Calculated properties

Crystal & Symmetry & Theory & Result & observed \\
\hline
Zn$_2$HfSnO$_6$ & R3 & r2SCAN & average electron effective mass 0.30 m_0 & - \\
Sn$_{2}$Cs$_{3}$Br$_{7}$ & I4/mmm & r2SCAN & volume 42 Å^3/atom & - \\
AgK$_{3}$Br$_{4}$ & Pm$\bar{3}$m & r2SCAN & clamped-ion dielectric permittivity ε(∞) 3.09 & - \\
Na2Te & Fm-3m & AM05 & hole effective mass m$_{h}$* harmonically averaged over directions 0.656 m_0 & - \\
RbCs$_{2}$Cl$_{3}$ & P$\bar{3}$m1 & DD-r²SCANH with spin-orbit coupling & E$_{g}$^dir − E$_{g}$ (DD-r2SCANH) 0.00 eV & - \\
PdAlO2 & R-3m & linear response in PBEsol & λ 0.06 & - \\
zinc aluminate spinel & - & PET-OMAD-S (machine-learned potential) & orientation-averaged phonon thermal conductivity at room temperature 24.83 W m⁻¹ K⁻¹; κ$_{l}$,avg (300 K, no isotope scattering) 25.53 W m⁻¹ K⁻¹ & thermal conductivity 27.3 W/(m K) (ceramic, 97.0% dense, xenon flash) \\
VZrN$_{2}$ & P4/mmm & revPBE & net spin moment 0.3 μB/atom & - \\